Simulation summary

Ba₇In₃O₂ (space group Cmmm, No. 65)
functional: r²SCAN
cell volume V: 804.2 Å³
number of atoms in the cell: 24

Cs₁₂PbHg₁₁Sb₁₂Se₃₆ (space group Cm, No. 8)
functional: HSEsol
cell volume V: 4668 Å³
number of atoms in the cell: 144